First-principles data

- LiSr2Al(CN2)4 in C2/c, (110) surface, ending in N over LiSrC: r2SCAN γ_surf 0.45 J/m2
- MnFe3Al in P21/c, (12-3) face: r2SCAN γ_surf 2.11 J/m2
- Na2MgCl4 in Pbam, (111) face, terminated by 2 Cl, with Na beneath: r2SCAN γ_surf 0.26 J/m2
- CaMg2Pt in Pnma, (011) face, CaMg-terminated, with Pt beneath: r2SCAN γ_surf 0.82 J/m2
- Fe3Co in P4/mmm, (210) face: r2SCAN γ_surf 2.77 J/m2
- Ca5Al2 in Ibam, (112) face: r2SCAN γ_surf 0.66 J/m2
- La5Ta2O12 in C2/m, (11-2) face: r2SCAN γ_surf 0.73 J/m2
- Ti6CuGa2 in P-62m, (10-10) face, thickness t = 18.8 Å: HSEsol (remark: doubtful: it includes the strain energy of another functional's geometry) γ_surf 2.40 J/m2
- Al2SiSe in I-42d, (102) face: r2SCAN+rVV10 γ_surf 0.95 J/m2
- Ca4MnO5 in I4/m, (310) face: r2SCAN+U γ_surf 0.77 J/m2
- Cu2GeSe2S in Imm2, (010) face: r2SCAN γ_surf 0.29 J/m2
- Ir2Cu3Ge2 in Ibam, (011) face: r2SCAN (remark: perhaps lowered by a distortion) γ_surf 1.37 J/m2
- Au3GeSb in P-1, (010) face, thickness t = 18.7 Å: MACE-MPA-0 (machine-learned potential) (remark: doubtful) γ_surf 0.26 J/m2
- Co4Pt in I4/m, (231) surface: r2SCAN γ_surf 2.21 J/m2
- Rh2Bi3 in P63/mmc, (11-20) surface: r2SCAN γ_surf 0.62 J/m2
- Y4CuTe8 in Pc, (10-1) surface: r2SCAN+rVV10 γ_surf 0.60 J/m2